DFT results

amorphous Fe79B8P7Co6 by r²SCAN (remark: a learned potential made the glass; this method failed its lab check) → vibrational thermal conductivity at 300 K 0.93 W/m·K